compound, space group, system, functional, remark, result, experiment
CaCuPtSi2, I-4m2, (001) in-plane biaxial strain of -1.2%, r2SCAN, without LO-TO splitting, highest-frequency Γ mode without LO–TO splitting 401 cm^-1, -
tetragonal Ti5Se4(110) on a tetragonal AlInAs2(100) [zincblende (110)] substrate, -, -, r2SCAN+rVV10 with HSE06 band edges, this method failed a lab check: a barrier's change between two metals on one substrate, E_c − E_F at the interface 0.669 eV; E_F − E_v at the interface 0.729 eV, -
Ru3Pt2Ni, P4/mmm, (100) in-plane biaxial strain of +1.5%, HSE06, -, lowest q = 0 optical phonon frequency ν_opt (minus sign if imaginary) 86.33 cm^-1, -
Au5Zn, Cmmm, -, r2SCAN, -, ρλ along the worst axis 10.8 ×10⁻¹⁶ Ω m², -
Sr2Sc3InO8, Cm, (100) in-plane biaxial strain of +0.75%, r2SCAN, -, lowest q = 0 optical phonon frequency ν_opt (minus sign if imaginary) 82.12 cm^-1, -
ZrTe2, P63mc, -, r2SCAN+rVV10, -, unscreened free-electron (Drude) plasma energy 1.50 eV; smallest principal Drude plasma energy ħω_p 0.31 eV; lowest plasmon energy 6.49 eV; −ε_1/ε_2 at 633 nm 0.07; solar absorptance at zero transmittance 58 %; daylight transmittance of a 10 nm film 60 %, -
Sr2Cu2CoO2Se2, I4/mmm, -, r2SCAN+rVV10, -, mass density 6.23 g/cc; E_hull (compound itself excluded from the hull) 27 meV/atom; atomization energy per atom 4.69 eV per atom, -
K2CuF8, C2/m, -, HSE06, -, largest sphere-integrated Cu moment magnitude 0.53 μ_B; largest sphere-integrated F moment magnitude 0.21 μ_B, -
C49-TiSi2 on InP(110), -, -, r2SCAN with HSE06 band edges, this method failed a lab check: a barrier's change between two contacts on one III–V crystal; this method failed a lab check: a barrier's change between two nitrides or other such compounds on Si or Ge, E_c − E_F at the interface 0.42 eV; E_F − E_v at the interface 0.91 eV, -
DyPtF7, P21/c, -, r2SCAN, -, bulk modulus 59 GPa, -
CoTaTe2, P3m1, conduction-band electrons, r2SCAN with spin–orbit coupling, "The undoped crystal's own electrons and holes change the coefficient by 10 μV/K or more up to 10¹⁹ per cm³ at 600 K and up to 10²⁰ at 900 K, and the second set's often at heavier doping and lower temperature too. Those values, of which some even have their sign reversed, hang on the gap, and on giving electrons and holes the same relaxation time. r2SCAN usually makes a gap too narrow. HSE06 gives these bands a gap of 0.70 eV", S at carrier concentration 1e+18 cm⁻³ and T = 900 K 17 μV/K; S at carrier concentration 1e+19 cm⁻³ and T = 900 K -26 μV/K; S at carrier concentration 1e+20 cm⁻³ and T = 900 K -282 μV/K; S at carrier concentration 1e+21 cm⁻³ and T = 900 K -216 μV/K, -
YNbO4, F-43m, -, r2SCAN+D3(BJ)-ATM, without LO-TO splitting, highest-frequency Γ mode without LO–TO splitting 961 cm^-1, "YNbO4 (M fergusonite (monoclinic), C2/c): highest zone-centre phonon 832 cm⁻¹ (Raman-active modes only, Raman spectroscopy)"
"junction between AlN and InxAl1−xN (x = 0.125), (0001) orientation, at the in-plane lattice constant of Al0.1875Ga0.8125N", -, -, HSE06 with spin–orbit coupling, -, conduction band offset E_c(second layer) − E_c(first layer) -0.774 eV; theoretical E_g(first layer) 5.183 eV; theoretical E_g(second layer) 4.377 eV, -
LiBiI4, P2/m, -, r2SCAN+rVV10, -, magnitude of C_Q(Bi) 221 MHz; highest zero-field quadrupole resonance frequency of the Bi nuclei 36.8 MHz, -
ScRhO3, P21/c, -, HSE06, -, theoretical band gap E_g 3.0 eV, -
Pd4Cu5, I4/mmm, -, r2SCAN, -, average atomic basin volume of palladium from Bader analysis 15.3 Å3; average atomic basin volume of copper from Bader analysis 11.4 Å3, -
C4H2Cl2N2, P21/c, -, r2SCAN+rVV10, -, average atomic basin volume of carbon from Bader analysis 8.7 Å3; average atomic basin volume of hydrogen from Bader analysis 5.7 Å3; average atomic basin volume of nitrogen from Bader analysis 15.2 Å3; average atomic basin volume of chlorine from Bader analysis 29.5 Å3, -
Ca8Mn5Ti3O24, P4/mmm, -, HSE06, -, largest sphere-integrated Mn moment magnitude 2.52 μ_B, -
ordered AlP0.25As0.25Sb0.5, Pmm2, -, PET-OMat-S (machine-learned potential), -, Debye characteristic temperature from elastic data 336.9 K, -
Fe3Al5, P4/mmm, -, PBEsol, -, stiffness matrix element C44 147.0 GPa; Poisson's ratio ν_H in the Hill approximation 0.233; longitudinal acoustic velocity (polycrystalline average) 7.736 km s⁻¹; transverse sound velocity v_t of the polycrystalline aggregate 4.566 km s⁻¹; Debye characteristic temperature from elastic data 651.9 K, -
AgRh(PO4)2, P-1, -, r2SCAN, -, percentage change in lattice constant a for a volume change of 1% 0.21; percent change in lattice parameter b per 1% change in volume 0.43; per cent change in c-axis length for a unit-cell volume change of 1 per cent 0.57, -
NbGa, I41/amd, -, PET-OMat-S (machine-learned potential), -, bulk modulus 150 GPa, -
TiCuAl6, P4/mmm, -, HISS, -, average volume per atom 15 Å3/atom, -
BaMg2P2, P-3m1, "(0001)-oriented surface, terminated by half a layer of Ba over P, from the bulk band edges", r2SCAN+rVV10, "The ionisation energy lies outside the usual range, so it may be wrong", surface ionization potential (IP) 1.6 eV, -
LiAlS2, R-3m, -, PET-OMat-S (machine-learned potential), -, formation enthalpy -1.1 eV per atom, -
SnNb2MoS8, P3m1, -, PBEsol+DMFT, -, long-time d-shell moment in the paramagnet (maximum over sites) 0.274 μ_B; max. instantaneous d moment 1.759 μ_B, -
PtSe, P42/mmc, (103)-oriented surface, r2SCAN, perhaps lowered by a distortion, γ_surf 0.9 J m⁻², -
Sr4Zn, I4/mmm, -, r2SCAN, without LO-TO splitting, highest-frequency Γ mode without LO–TO splitting 113 cm^-1, -
Sn3O4, P42/mbc, "F incorporated on the O sublattice (FO), on the 8g position, fractional coordinates 0.33, 0.83, 0.25", HSE06, -, charge-state transition level (−/+) referenced to the VBM 1.71 eV; charge-state transition level (−/+) under the CBM 0.64 eV, -
Au6Al2Ge, C2/m, -, r2SCAN, -, V_zz at the Al nucleus 1.85 ×10²¹ V/m²; η of the EFG at Al 0.21; magnitude of C_Q(Al) 6.56 MHz; highest zero-field quadrupole resonance frequency of the Al nuclei 1.95 MHz; V_zz at the Ge nucleus 7.03 ×10²¹ V/m²; η of the EFG at Ge 0.20, -
UCr6P4, P-6m2, -, r2SCAN, -, "plasma frequency 1.39 eV; root-mean-square Fermi velocity 1.64 ×10⁵ m/s; resistivity–mean free path product (ρλ) 45.9 ×10⁻¹⁶ Ω m²; minimum unscreened plasma frequency 0.98 eV; ω_p,max 1.98 eV; product of resistivity and electron mean free path along the most favourable axis 26.5 ×10⁻¹⁶ Ω m²", -
BiInF6, R-3, -, PET-MAD-S 1.6 (machine-learned potential), doubtful: it relaxed to a cell whose proportions differ from the given one's by over 8%, lowest q = 0 optical phonon frequency ν_opt (minus sign if imaginary) 74.14 cm^-1, -